* zirconium disulphide [R-3m]: r2SCAN+rVV10 volume of the unit cell (hexagonal axes) 225.4 Å³, number of atoms in the cell 9, volume per atom 25.05 Å³
* rock-salt yttrium monoantimonide [Fm-3m]: DFT-PBEsol cell volume V 229.0 Å³, number of atoms in the cell 8, volume per atom 28.62 Å³
* AuSnSb [P213]: DFT-PBEsol conventional cell volume 291.9 Å³, number of formula units Z 4, volume per atom 24.32 Å³
* PdIr3GeSi [Pmma]: PET-OMAD-S (machine-learned potential) cell volume (12 atoms) 169.1 Å³